At the DFT (r2SCAN) level, intermetallic Ca2Pt3Al in R-3m, no. 166 shows an absorptive part of the interband relative permittivity at 3 eV of 8.2 and an absorptive part of the interband relative permittivity at 5 eV of 4.7.
At the r²SCAN+rVV10 level, praseodymium ruthenium chloride (Pr3RuCl3) in Pnma, no. 62 shows a Vzz(Ru) of -20.3 ×10²¹ V/m², a ηQ(Ru) of 0.10, an absolute value of the nuclear quadrupole coupling constant of ruthenium of 226 MHz and a highest ν_NQR(Ru) of 67.7 MHz.
At the DFT (r2SCAN) level, CaBe2Ge2-type LaNi2As2 shows a bulk elastic modulus of 124 GPa.
At the DFT (PBEsol) level, tetragonal GeP shows a density of electronic states g(E) within roughly 0.4 eV on either side of the Fermi level of 0.219 states/eV per atom.
According to DFT (r2SCAN), Hf4ON in I41md, no. 109 has a plasma frequency of 3.61 eV, a Fermi-surface rms average of vF of 4.52 ×10⁵ m/s, a λ × ρ0 of 17.6 ×10⁻¹⁶ Ω m², a lowest free-carrier plasma energy of 2.90 eV, a plasma frequency along the direction where it is highest of 4.72 eV and a resistivity–mean free path product along the best axis of 10.3 ×10⁻¹⁶ Ω m².
At the r²SCAN with HSE06 band edges level, a Zr atom occupying a Sc lattice site (Zr_Sc) in ScTiSbO6 in P-31c, no. 163 (in the growth limit that most favours this defect) shows a formation energy ΔEf with the Fermi level at the center of the bandgap of -0.67 eV.
According to SCAN, intermetallic SrCu2Cd in R-3m, no. 166 has a heat of formation of -0.12 eV atom⁻¹.
According to DFT (r2SCAN), Ba2TiGe2O8 in P4bm has a largest electro-optic tensor element rij of 6.13 pm/V, a (n³r)_max of 36.1 pm/V and a max. EO figure of merit n³r/εr (εr parallel to the field) of 2.05 pm/V.
At the DFT (r2SCAN) level, a (010)-oriented slab of intermetallic ScPdAu4 (ca. 9 Å thick, in the ordered crystal's own setting, outermost Au sites occupied by Zn) shows an electron work function of 4.33 eV.
According to r²SCAN + spin-orbit coupling, intermetallic Cr5Ir in P4/mmm, no. 123 has a magnetocrystalline energy of -0.40 meV per magnetic atom and a spin-only saturation magnetization μ₀M_s of 0.44 T.
At the r²SCAN + spin-orbit coupling level, ZrS3 in P21/m shows an intrinsic Seebeck coefficient along the direction of highest electrical conductivity at 900 K of -251 uV/K, a thermopower S at 900 K (undoped, direction of second-highest electrical conductivity) of -517 uV/K and a S (undoped, third-best conducting axis, 900 K) of 550 uV/K.
According to PBEsol+D3(BJ), beryllium sulfide (BeS) in P-3m1, no. 164 ((0001) biaxial strain, ε = -2%) has a frequency of the lowest Γ-point optical mode (negative values denote imaginary frequencies) of 170.0 cm-1.
At the DFT (r2SCAN) level, intermetallic Ba3Ca2Mg2Au4 in P-3m1, no. 164 shows a bare conduction-electron plasma energy Ep of 3.01 eV, a minimum Drude plasma frequency over polarization directions of 2.49 eV, a lowest plasmon frequency of 3.72 eV, a transparency window width above the plasmon energy of 0.28 eV, a plasmonic quality factor −ε1/ε2 at 633 nm of 1.1 and a total solar absorptance of an opaque surface of 32 %.
According to r²SCAN + spin-orbit coupling, p-type transport in calcium tantalum oxide (Ca4Ta2O9) in P-3c1, no. 165 (remark: The holes are so heavy that they may hop rather than move in bands, which the calculation assumes) has a Seebeck coefficient at 900 K and a carrier concentration of 1e+18 cm⁻³ of 857 uV/K, a Seebeck coefficient at 900 K and a carrier concentration of 1e+19 cm⁻³ of 658 uV/K, a Seebeck coefficient at 900 K and a carrier concentration of 1e+20 cm⁻³ of 460 uV/K and a Seebeck coefficient at 900 K and a carrier concentration of 1e+21 cm⁻³ of 260 uV/K.
According to PET-OMat-S (machine-learned potential), titanium nickel germanide (TiNi6Ge) in P4/mmm, no. 123 has a frequency of the lowest Γ-point optical mode (negative values denote imaginary frequencies) of 142.6 cm-1.
At the r²SCAN+rVV10 level, C9H14N2O7 in P21, no. 4 shows a heat of formation of -0.53 eV atom⁻¹.
According to DFT (r2SCAN), chromium niobium sulfide (CrNb4S8) in P63/mmc, no. 194 has a Vzz(Cr) of -1.49 ×10²¹ V/m², a ηQ(Cr) of 0.09, an absolute value of the nuclear quadrupole coupling constant of chromium of 5.39 MHz and a highest ν_NQR(Cr) of 2.70 MHz.
At the PBEsol+DMFT level, intermetallic Pd2RhAl in P4/mmm, no. 123 shows a largest long-lived d-shell local moment in the paramagnetic state of 0.159 μ_B, a largest instantaneous d-shell magnetic moment of 1.194 μ_B and a quasiparticle mass enhancement factor m*/mb of 1.181.
According to vdW-DF2, CSe2 in R-3c has a volume of 32.8 A^3/atom.
According to r²SCAN + spin-orbit coupling, hafnium cobalt rhodium arsenide (Hf2CoRhAs2) in Pm, no. 6 has a spin splitting of the valence band of 3 meV, a k-linear spin-splitting coefficient of the valence band of 0.08 eV Å and a conduction-band spin splitting of 1 meV.
At the DFT (r2SCAN) level, Ni4Pt3 in R3 shows a site-projected magnetic moment of Pt of 0.36 μ_B.
At the r²SCAN+U level, strontium dysprosium molybdenum oxide (Sr2DyMoO6) in P21/c, no. 14 shows a total moment (4f moments not included) of 1 μB per formula unit and a magnetization excluding 4f moments of 0.084 T.
At the r²SCAN+rVV10 level, thorium germanide (Th3Ge2) in P4/mbm, no. 127 shows a shear elastic modulus of 50 GPa and an elastic modulus of 126 GPa.
At the DFT (r2SCAN) level, ordered Hf0.75Ti0.25P in P3m1, no. 156 shows a volume of 17.4 A^3/atom.
According to PBEsol+U, scandium rubidium oxide (ScRbO2) in P63/mmc, no. 194 (remark: without LO-TO splitting) has an ω_max(Γ) of 590 cm-1.
According to r²SCAN shifted to the HSE06 gap, RhAsSe in Pca21, no. 29 has a static refractive index n(0) of 4.04, an optical permittivity ε_opt of 16.3, a refractive index at 589 nm of 5.55, an optical anisotropy Δn in the long-wavelength limit of 0.012, a birefringence value (Δn) at λ = 589 nm of 0.110 and an E_onset (direct absorption, α = 1/μm) of 2.01 eV.
At the r²SCAN+rVV10 shifted to the HSE06 gap level, Ca6AsP2Br3 in C2/m, no. 12 shows a refractive index along c* at a wavelength of 589 nm of 2.47, a refractive index along the b axis at 589 nm of 2.59 and a refractive index along the a axis at 589 nm of 2.59.
At the r²SCAN+U level, europium hafnium sulfide (EuHfS3) in Pnma, no. 62 shows a max. magnon speed of 0.15 km s⁻¹.
At the DFT (PBEsol) level, Rb2Li2SeTe in P4mm, no. 99 shows a Hill shear modulus of 12.73 GPa, a Hill Young's modulus EH of 31.87 GPa, an elastic tensor component C11 of 41.87 GPa, an elastic tensor component C12 of 9.50 GPa and an elastic tensor component C13 of 14.29 GPa.
According to r²SCAN+U, a (100) slab of thallium strontium manganese fluoride (Tl4SrMn3F12) in Im-3m, no. 229 (terminated by half a layer of Tl4F2 over F, from the bulk band edges) has a CBM depth below vacuum of 2.02 eV.
At the DFT (r2SCAN) level, intermetallic FeGa (110) in P4/mmm, no. 123 shows an E_surf of 1.45 J/m^2.
At the DFT (r2SCAN) level, intermetallic Ti4Ru3Pt (111) in Pmmm, no. 47 shows an electron work function of 3.97 eV.